Calculated properties

- BaSr2CaTe4 (Cmmm): r2SCAN (remark: doubtful) CBM effective mass 0.38 mₑ
- orthorhombic Na₅AuO₂(CO₃) (Pmm2): r2SCAN atomic volume 15.4 Å3/atom
- tetragonal Zr₃Cu₅ (P4/mmm): r2SCAN single-crystal elastic constant C11 159 GPa, single-crystal elastic constant C12 121 GPa, single-crystal elastic constant C13 115 GPa, single-crystal elastic constant C33 186 GPa, single-crystal elastic constant C44 53.1 GPa, single-crystal elastic constant C66 83.6 GPa
- Cs4BiPa3O12 (Im-3m): HSE06 calculated E_g (with SOC) 2.00 eV
- monoclinic Au₆In₂Sn (C2/m): r2SCAN CIE L* 86, CIELAB a* -1, yellowness (b*) 2, C* value in CIELAB color space 2
- tetragonal Co₂RuGaC (P4/mmm): r2SCAN Co 3d partial density of states at the Fermi level per eV per Co atom 0.49, Ru 4d partial density of states at the Fermi level per eV per Ru atom 0.46, Ga 4s partial density of states at the Fermi level per eV per Ga atom 0.008, Ga 4p partial density of states at the Fermi level per eV per Ga atom 0.055, C 2p partial density of states at the Fermi level per eV per C atom 0.087
- rhombohedral ZrTi₂Co₉ (R3̄m): r2SCAN atomic volume 12.6 Å3/atom
- rhombohedral Rb₂CdSnCl₆ (R3̄): LDA atomic volume 28.4 Å3/atom
- orthorhombic Mg₃Te₂Se (Immm): r2SCAN isotropic aggregate V_S 2.814 km/s, Debye temperature Θ_D from the average sound velocity 319.9 K
- triclinic Na₂HgZnF₈ (P1̄): HSE06 highest Hg on-site moment magnitude within atom-centered spheres 0.36 μ_B, highest Zn on-site moment magnitude within atom-centered spheres 0.32 μ_B, highest F on-site moment magnitude within atom-centered spheres 0.17 μ_B
- Bi2Nb3S6 (P63/mcm): r2SCAN wavelength of the dip in R(λ) 540 nm, dip reflectance 34 %
- orthorhombic ErPt₂Si (Pnma): r2SCAN shear modulus G 61.2 GPa, E-modulus 163 GPa, ν 0.34, ρ_calc 14.2 g cm⁻³, hydrostatic bulk modulus 161 GPa